Simulation summary

Na2Cd3(P2O7)2 (P-1)
functional: DFT (r2SCAN)
C45: 9.0 GPa
C46: -0.7 GPa
C56: 5.1 GPa

Sc₂Zn₃Al₃ (Amm2, no. 38)
functional: DFT (r2SCAN)
C44: 37.9 GPa
C55: 42.2 GPa
C66: 48.2 GPa

Sr4RhTaO8 (Cmmm)
functional: DFT (r2SCAN)
C44: 58.9 GPa
C55: 122 GPa
C66: 63.6 GPa

BaHgSe2 (Pmc21)
functional: r2SCAN+rVV10
C11: 64.3 GPa
C12: 26.1 GPa
C13: 23.0 GPa
C22: 55.0 GPa
C23: 29.9 GPa
C33: 56.7 GPa